First-principles data

With DFT-PBEsol, we obtain for BaBiCuS₃ (Cmcm) a median optical transition energy E_med of 4.075 eV.